Compound	Space group	Case	Theory	Third-order anharmonic force in classically sampled thermal configurations as a percent of the harmonic force	100 × τ_4ph⁻¹/τ_total⁻¹ for heat-carrying modes	Tunnelling contribution as a percentage of thermal conductivity
orthorhombic CoAsS	Pmn21, #31	absolute temperature 300 K	r2SCAN meta-GGA	11	4	0.00